Calculated properties

film of cubic Pd(111) on monoclinic CuNbO3(021) by r2SCAN+rVV10 with HSE06 band edges (remark: this method failed a lab check: a barrier's change between two metals on one substrate) => electron barrier 1.09 eV, hole barrier 1.15 eV
ScAs/Ge(001) interface by r2SCAN with HSE06 band edges (remark: this method failed its lab check) => electron barrier 0.40 eV, hole barrier 0.25 eV
film of cubic Cu(110) on orthorhombic MoO3(100) by r2SCAN+rVV10 with HSE06 band edges (remark: this method failed a lab check: a barrier's change between two metals on one substrate) => electron barrier 0.265 eV, hole barrier 2.94 eV
B substituting for Si at the TiN(111)/Si(111) interface, 1.95·10¹⁴ at./cm² by hybrid DFT (HSE06) (remark: a lone dopant may differ; an idealized interface; the same calculation in r2SCAN failed its lab check) => electron barrier 0.52 eV, hole barrier 0.63 eV
P21/m MoTe2(001) on F-43m CdSe(110), fit 2 by r2SCAN+rVV10 with HSE06 band edges (remark: this method failed a lab check: a barrier's change between two metals on one substrate) => electron barrier 0.200 eV, hole barrier 1.19 eV
film of cubic Nb3Sn(111) on trigonal SrZn2As2(0001) by r2SCAN+rVV10 with HSE06 band edges (remark: this method failed a lab check: a barrier's change between two metals on one substrate) => electron barrier 0.690 eV, hole barrier 0.397 eV
TiC/β-Ga2O3(100) interface by r2SCAN with HSE06 band edges (remark: this method failed its lab check) => electron barrier 0.00 eV, hole barrier 4.19 eV
H_i at the NiSi(100)/Si(111) interface, 1.3·10¹⁴ at./cm² by hybrid DFT (HSE06) (remark: an idealized interface; the same calculation in r2SCAN failed its lab check) => electron barrier 0.46 eV, hole barrier 0.69 eV
LaSi2/SiGe(110) interface by r2SCAN with HSE06 band edges => electron barrier 0.90 eV, hole barrier 0.14 eV
film of cubic Pt(110) on cubic Na2S(110), lattice match 3 by r2SCAN+rVV10 with HSE06 band edges (remark: this method failed a lab check: a barrier's change between two metals on one substrate) => electron barrier 0.885 eV, hole barrier 2.70 eV
film of hexagonal Hf(10-10) on monoclinic HfS3(001) by r2SCAN+rVV10 with HSE06 band edges (remark: this method failed a lab check: a barrier's change between two metals on one substrate) => electron barrier -0.237 eV, hole barrier 2.18 eV
film of cubic NbRh3(100) on cubic CdS(100) by r2SCAN+rVV10 with HSE06 band edges (remark: this method failed a lab check: a barrier's change between two metals on one substrate) => electron barrier 0.70 eV, hole barrier 1.41 eV
Pt/GaP(110) interface by r2SCAN with HSE06 band edges (remark: this method failed a lab check: a barrier's change between two contacts on one III–V crystal; this method failed a lab check: a barrier's change between two nitrides or other such compounds on Si or Ge) => electron barrier 1.42 eV, hole barrier 0.812 eV; vs lab value: Pt on GaP: Schottky barrier for electrons 1.45 eV (300 K), Schottky barrier for holes 0.84 eV ((110) face, laterally homogeneous, image-force corrected, I/V)
film of cubic TiN(100) on tetragonal HfSiO4(110) by r2SCAN+rVV10 with HSE06 band edges (remark: this method failed a lab check: a barrier's change between two metals on one substrate) => electron barrier 1.75 eV, hole barrier 5.54 eV
Im-3m Nb(110) on Cmc21 BaZnF4(010) by r2SCAN+rVV10 with HSE06 band edges (remark: this method failed a lab check: a barrier's change between two metals on one substrate) => electron barrier 0.705 eV, hole barrier 6.46 eV
V(110) on TeO2(101) (paratellurite structure) by r2SCAN+rVV10 with HSE06 band edges (remark: the interface didn't stay intact) => electron barrier 1.76 eV
Na on AlGaN2(0001) by r2SCAN with HSE06 band edges (remark: this method failed its lab check) => electron barrier 1.19 eV, hole barrier 2.99 eV
GaN channel with a Ta2O5 dielectric by r2SCAN with hybrid band edges (remark: a learned potential made the glass; this method failed a lab check: barrier for electrons) => electron barrier 1.35 eV
film of hexagonal C(0001) on cubic CaSe(100), lattice match 2 by r2SCAN+rVV10 with HSE06 band edges (remark: this method failed a lab check: a barrier's change between two metals on one substrate) => electron barrier 2.17 eV, hole barrier 0.676 eV
RhBi2/Si(111) interface by r2SCAN with HSE06 band edges (remark: this method failed its lab check) => electron barrier 0.55 eV, hole barrier 0.57 eV
single-layer GeS contacted by NiAl(110) by r2SCAN+rVV10 with HSE06 band edges (remark: the sheet didn't stay whole; this method failed a lab check: a barrier's change between two contacts, against spectra) => electron barrier 1.231 eV, hole barrier 1.169 eV
4H-SiC channel with a LaNbO4 dielectric by r2SCAN with hybrid band edges (remark: a learned potential made the glass; this method failed a lab check: barrier for electrons) => electron barrier -0.123 eV
TiTe on GaN(0001) by r2SCAN with HSE06 band edges (remark: this method failed its lab check) => electron barrier 0.20 eV, hole barrier 2.96 eV
film of tetragonal NbP(101) on hexagonal CaIn2P2(0001), lattice match 2 by r2SCAN+rVV10 with HSE06 band edges (remark: this method failed a lab check: a barrier's change between two metals on one substrate) => electron barrier 1.19 eV, hole barrier -0.0503 eV